Q: What does GGA-PBEsol give for tetragonal Ba2Sr2SiGe (space group P-4m2)?
A: The cell volume is 231.7 Å³, the number of formula units Z is 1 and the volume per atom is 38.62 Å³.

Q: What does HSE give for Y2Pb (space group P4/nmm)?
A: The unit cell volume (6 atoms) is 179.0 Å³ and the volume per atom is 29.83 Å³.